Computed values

Q: What does r2SCAN give for niobium oxide (Nb₂O₃) (space group Pbcn)?
A: The unit cell volume is 220.6 Å³ and the number of atoms in the cell is 20.

Q: What does LDA give for CSi₅ (space group P3m1)?
A: The cell volume V is 96.82 Å³ and the number of formula units Z is 1.

Q: What does r2SCAN give for Ca₃InGa₂ intermetallic (space group P4/mmm)?
A: The unit cell volume is 153.4 Å³ and the number of formula units Z is 1.

Q: What does SevenNet-0 (machine-learned potential) give for lead cadmium telluride (Pb₂CdTe₃) (space group I4/mmm)?
A: The conventional cell volume (12 atoms) is 402.5 Å³.